Computed values

| Compound | Symmetry | Theory | Result |
|---|---|---|---|
| Sc2SbTe | R-3m | SCAN+rVV10 | volume of the unit cell (hexagonal axes, 12 atoms) 302.5 Å³ |
| ScIrCoAl | #216 | LDA | volume of the unit cell 216.5 Å³; number of formula units Z 4; volume per atom 13.53 Å³ |